Computed values

| crystal | space group | functional | result |
|---|---|---|---|
| Sr$_{24}$AgSi$_7$O$_8$ | Pm, No. 6 | r2SCAN+rVV10 | cell volume V (Z = 1) 1020 Å³ |
| Ta$_{11}$NbCr$_4$ | Pm$\bar{3}$m, No. 221 | PET-OMat-S (machine-learned potential) | cell volume 265.9 Å³; number of formula units Z 1 |